vdW-DF predicts that Sc2AuGaGe2 (space group Pmm2) has a cell volume of 117.6 Å³ and a number of atoms in the cell of 6.
DFT-r2SCAN predicts that BaLuScO4 (space group Cmcm) has a unit cell volume of 397.9 Å³ and a number of formula units Z of 4.